First-principles data

* magnesium zinc vanadium oxide (Mg2ZnV2O8) (C2/m): SOGGA11 unit cell volume (Z = 2) 304.8 Å³
* Mg2CdS2Se (R3m): r²SCAN-L volume of the unit cell (hexagonal axes) 440.3 Å³, number of formula units Z 3, volume per atom 24.46 Å³
* scandium germanide (Sc2Ge) (P63/mmc): PET-OMAD-S (machine-learned potential) unit cell volume (6 atoms) 112.9 Å³
* epsilon-iron carbide: r2SCAN meta-GGA (remark: doubtful) conventional cell volume 81.75 Å³, number of atoms in the cell 8
* zirconium tin selenide (ZrSnSe4) (P-3m1): HSE06 hybrid DFT unit cell volume (6 atoms) 172.4 Å³
* WP (tungsten phosphide) (P63/mmc): MACE-MPA-0 (machine-learned potential) unit-cell volume (Z = 2) 56.88 Å³, volume per atom 14.22 Å³
* sodium lithium calcium chloride (NaLiCa2Cl6) (R3): r2SCAN meta-GGA volume of the unit cell (hexagonal axes, 30 atoms) 743.4 Å³
* aluminum indium phosphide (AlInP2) (P-4m2): PET-OMat-S (machine-learned potential) volume of the unit cell 93.72 Å³, number of formula units Z 1
* SnGeSi2N4 (I-4): MACE-MPA-0 (machine-learned potential) (remark: doubtful: it relaxed to a cell whose proportions differ from the given one's by over 8%) cell volume V (16 atoms) 206.1 Å³
* 3R-niobium diselenide: rVV10 cell volume (hexagonal axes, Z = 3) 205.3 Å³
* TbAl3 (terbium trialuminide) (R-3m): r2SCAN meta-GGA unit cell volume (hexagonal axes) 1155 Å³, number of formula units Z 15
* SnHgAg2Te3S (Cm): r²SCAN+rVV10 volume of the unit cell 490.1 Å³, number of formula units Z 2
* In-Al-Bi compound In2AlBi3 (Cm): optB88-vdW unit-cell volume (Z = 2) 355.8 Å³
* magnesium mercury zinc telluride (MgHgZnTe3) (Imm2): SevenNet-l3i5+D3(BJ) (machine-learned potential) conventional cell volume (12 atoms) 385.8 Å³, volume per atom 32.15 Å³
* MnCu7 (Fm-3m): r2SCAN meta-GGA unit cell volume 380.8 Å³, number of formula units Z 4
* HgCdSTe (R3m): PET-OMat-S (machine-learned potential) volume of the unit cell (hexagonal axes) 378.8 Å³, number of atoms in the cell 12
* HfLi2Ag2Hg (Cm): DFT (PBEsol) volume of the conventional unit cell 209.8 Å³, number of atoms in the cell 12
* iron indium oxide (FeIn31O32) (I4mm): r2SCAN meta-GGA unit cell volume 2318 Å³, number of atoms in the cell 128
* AgHoPF (P4/nmm): r2SCAN meta-GGA cell volume V (Z = 2) 129.8 Å³
* Sc-Mg compound ScMg (Fd-3m): r2SCAN meta-GGA conventional cell volume 377.0 Å³, number of atoms in the cell 16
* PbTiO3 (PTO) (Imma): MACE-MPA-0 (machine-learned potential) cell volume 274.7 Å³, number of atoms in the cell 20
* mercury zinc selenide (Hg3Zn2Se5) (Cm): Stillinger-Weber (force field) cell volume 516.9 Å³, number of formula units Z 2
* AlScGa4In2O12 (P1): DFT (PBEsol) cell volume V (20 atoms) 231.1 Å³, volume per atom 11.55 Å³
* Ho-Pt compound HoPt4 (I4/m): r2SCAN meta-GGA volume of the conventional unit cell (Z = 2) 169.6 Å³, volume per atom 16.96 Å³